Calculated properties

According to DFT-r2SCAN, Nb$_{4}$Sn$_{3}$ (space group I4/mmm, tetragonal) has a unit cell volume (14 atoms) of 274.5 Å³.
At the DFT-r2SCAN level, La$_{2}$MnNi$_{3}$Sb$_{4}$ (space group P$\bar{4}$m2, tetragonal) shows a unit cell volume (Z = 1) of 210.5 Å³.
At the DFT-r2SCAN level, KTaH$_{3}$ (space group Pm$\bar{3}$m, cubic) shows a unit cell volume of 63.20 Å³, a number of atoms in the cell of 5 and a volume per atom of 12.64 Å³.
At the r2SCAN+rVV10 level, RbAgAl$_{2}$Se$_{4}$ (space group P2, monoclinic) shows a unit cell volume of 242.8 Å³, a number of formula units Z of 1 and a volume per atom of 30.35 Å³.
According to GFN1-xTB (tight binding), Ga$_{2}$AlPAs$_{2}$ (space group C2, monoclinic) has a unit cell volume (Z = 4) of 544.9 Å³.
At the DFT-r2SCAN level, Al2SbBi (space group P-4m2) shows a unit cell volume (Z = 1) of 123.2 Å³.
At the DFT-PBEsol level, La$_{3}$SnSb$_{2}$ (space group Immm, orthorhombic) shows a unit cell volume (Z = 2) of 402.8 Å³.
According to r2SCANh, Mg2Zn3O5 (space group C2) has a unit cell volume of 234.5 Å³ and a number of formula units Z of 2.
According to r2SCAN+SOC, WV$_{2}$N (space group C2/m, monoclinic) has a unit cell volume (Z = 2) of 94.19 Å³.
At the DFT-PBEsol level, Ca$_{2}$TiO$_{4}$ (space group Pbca, orthorhombic) shows a unit cell volume (28 atoms) of 343.0 Å³.
According to DFT-r2SCAN, CaAuSb (space group F-43m) has a unit cell volume of 309.8 Å³, a number of formula units Z of 4 and a volume per atom of 25.82 Å³.
According to DFT-r2SCAN, In2Al2BP5 (space group Cm) has a unit cell volume of 406.0 Å³ and a number of atoms in the cell of 20.
According to DFT-r2SCAN, Cs$_{3}$CoS$_{3}$ (space group P6$_{3}$/m, hexagonal) has a unit cell volume (14 atoms) of 575.7 Å³ and a volume per atom of 41.12 Å³.
At the DFT-PBEsol level, Ru3Ni5 (space group Cmmm) shows a unit cell volume of 184.7 Å³ and a number of formula units Z of 2.
According to vdW-DF3-opt2, NiZrHfSi₃ (space group Amm2) has a unit cell volume (Z = 2) of 193.9 Å³.
At the DFT-r2SCAN level, KF (space group P6$_{3}$/mmc, hexagonal) shows a unit cell volume of 75.20 Å³ and a number of atoms in the cell of 4.
According to r2SCAN+rVV10, RbTbCdTe3 (space group Cmcm) has a unit cell volume (24 atoms) of 843.8 Å³.
At the DFT-PBEsol level, In2BiSbS4 (space group P2/m) shows a unit cell volume of 197.3 Å³ and a number of atoms in the cell of 8.
According to SevenNet-l3i5 (machine-learned potential), marcasite-type FeSe2 (space group Pnnm) has a unit cell volume of 100.3 Å³, a number of atoms in the cell of 6 and a volume per atom of 16.72 Å³.
According to MACE-MPA-0 (machine-learned potential), CdSn$_{2}$O$_{5}$ (space group Cmcm, orthorhombic) has a unit cell volume of 468.2 Å³, a number of atoms in the cell of 32 and a volume per atom of 14.63 Å³.
At the DFT-r2SCAN level, LaIrAl$_{2}$ (space group R3m, rhombohedral) shows a unit cell volume (hexagonal axes) of 264.2 Å³ and a number of atoms in the cell of 12.
According to PBE+U, Na$_{3}$Li$_{4}$VO$_{6}$ (space group R3, rhombohedral) has a unit cell volume (hexagonal axes, 42 atoms) of 476.7 Å³.
According to SOGGA, Fr$_{2}$Li$_{3}$I$_{5}$ (space group C2/m, monoclinic) has a unit cell volume of 754.6 Å³ and a number of atoms in the cell of 20.
According to r2SCAN+rVV10, BaLaAgSe2S (space group Cmcm) has a unit cell volume of 657.8 Å³ and a number of formula units Z of 4.
At the DFT-r2SCAN level, Sc3Ni4Ge2Si2 (space group Immm) shows a unit cell volume (Z = 2) of 317.7 Å³.
According to DFT-PBEsol, Au$_{9}$CuAg$_{2}$ (space group Cmmm, orthorhombic) has a unit cell volume of 396.0 Å³ and a number of atoms in the cell of 24.
At the DFT-r2SCAN level, PtIrNiSi$_{3}$ (space group Pm, monoclinic) shows a unit cell volume of 158.8 Å³ and a number of formula units Z of 2.
At the DFT-HSE06 level, MgGa$_{2}$GeP$_{4}$ (space group I$\bar{4}$2m, tetragonal) shows a unit cell volume of 339.0 Å³ and a number of atoms in the cell of 16.
At the rev-vdW-DF2 level, AlPS$_{4}$ (space group P222, orthorhombic) shows a unit cell volume (12 atoms) of 298.1 Å³.
According to optB88-vdW, PtCu3 (space group Pm-3m) has a unit cell volume (4 atoms) of 51.84 Å³ and a volume per atom of 12.96 Å³.
At the DFT-r2SCAN level, MgTi2C (space group P63/mmc) shows a unit cell volume (Z = 2) of 123.7 Å³ and a volume per atom of 15.46 Å³.
At the HISS level, CuAg$_{2}$In (space group I4/mmm, tetragonal) shows a unit cell volume (Z = 2) of 137.5 Å³.